Simulation summary

hexagonal CaMg₄Zn(101̄0) surface (P6̄m2, No. 187) was studied in RPBE, where its RPBE molecular adsorption energy of N₂ equals -0.21 eV.